crystal; space group; system; theory; remark; result
triclinic Na2BeGeSe3S; P1; +1.5% biaxial strain in the (001) plane, other dimensions held; DD-RSH-CAM; -; computed smallest valence-to-conduction band gap at the same k-point 3.749 eV
orthorhombic LaCoAl4; Pmma; hole carriers; HSE06 with spin–orbit coupling; -; "S at carrier concentration 1e+18 cm⁻³ and T = 300 K -10 μV K⁻¹; S at carrier concentration 1e+19 cm⁻³ and T = 300 K -10 μV K⁻¹; S at carrier concentration 1e+20 cm⁻³ and T = 300 K -6 μV K⁻¹; S at carrier concentration 1e+21 cm⁻³ and T = 300 K 18 μV K⁻¹"
Ca2GaSbO6; P21/c; -; DFT (r2SCAN); -; static dielectric constant 15.9
La2Zn4Ge3Si; P-4m2; -; DFT (r2SCAN); -; "bare conduction-electron plasma energy Ep 4.56 eV; smallest eigenvalue of the unscreened plasma frequency tensor 1.60 eV; first (lowest) plasmon energy 14.23 eV; solar energy absorption of an opaque layer 39 %; visible light transmittance of a 10 nm film 17 %; width of the hyperbolic region 0.28 eV"
Na2MnCl4; Pbam; -; hybrid DFT (HSE06); -; maximum absolute site-projected moment within Mn spheres 4.50 μ_B
monoclinic AuSe2O5; C2/c; -; r2SCAN+rVV10; -; total magnetic moment per atom 0.00 μB per atom
orthorhombic WMoS4; Amm2; Mo vacancy, in the growth that favours it most; r2SCAN+rVV10 with HSE06 band edges; further charges may be stable; "defect formation energy ΔHD,q (q = +2, EF = EV) 5.01 eV; defect formation energy ΔHD,q (q = +1, EF = EV) 4.31 eV; defect formation energy ΔHD,q (q = 0, EF = EV) 4.13 eV; defect formation energy ΔHD,q (q = -1, EF = EV) 4.58 eV; defect formation energy ΔHD,q (q = -2, EF = EV) 5.44 eV; defect formation energy ΔHD,q (q = -3, EF = EV) 6.84 eV"
trigonal Sc4In2O9; P-3c1; In interstitial, in the growth that favours it most; r2SCAN with HSE06 band edges; further charges may be stable; "defect formation energy ΔHD,q (q = +3, EF = EV) -5.44 eV; defect formation energy ΔHD,q (q = +1, EF = EV) 2.33 eV"
monoclinic Ag2HgSiSeS3; Cm; free carriers (electrons); r2SCAN with spin–orbit coupling; The undoped crystal's own electrons and holes change the coefficient by 10 μV/K or more up to 10¹⁸ per cm³ at 900 K, and the second set's often at heavier doping and lower temperature too. Those values hang on the gap, and on giving electrons and holes the same relaxation time. r2SCAN usually makes a gap too narrow. HSE06 gives these bands a gap of 1.33 eV; "S at carrier concentration 1e+18 cm⁻³ and T = 300 K -281 μV K⁻¹; S at carrier concentration 1e+19 cm⁻³ and T = 300 K -113 μV K⁻¹; S at carrier concentration 1e+20 cm⁻³ and T = 300 K -33 μV K⁻¹"
Y2ScGa; P4/mmm; -; DFT (r2SCAN); -; "interband contribution to ε2 at 3 eV 13; interband contribution to ε2 at 5 eV 4.9"
Ag2PS3; P212121; -; DFT (r2SCAN); -; "G-modulus 14.2 GPa; tensile modulus 37.6 GPa; Poisson ratio 0.32; ρ_calc 4.60 g/cm3; B 33.7 GPa; A^U 0.45"
tetragonal magnesium germanium arsenide (110) grown on tetragonal cadmium silicon arsenide (110), fit 2; -; -; r2SCAN+rVV10 with HSE06 band edges; this method missed its lab check; "VBO (MgGeAs2 relative to CdSiAs2) -0.04 eV; CBO (MgGeAs2 relative to CdSiAs2) 0.02 eV"
triclinic C15H10ClN3O5; P-1; -; r2SCAN+rVV10; -; "valence-band hole effective mass at an angle of 2° to a 2.7 m_e; hole eff. mass (3° from c) 31 m_e"
trigonal BaHfV2O8; P-3m1; +1% biaxial strain in the (10-10) plane; BEEF-vdW; -; volume 17.4 Å3/atom
L12 FePt3; Pm-3m; +3% uniaxial strain along [110], other dimensions held; DFT (r2SCAN); not the ground state; lowest Γ-point phonon frequency excluding acoustic modes (imaginary reported as negative) 84.92 1/cm
orthorhombic SrCu4Ag; Cmmm; -; DFT (r2SCAN); -; density of states at the Fermi level 0.41 per eV per atom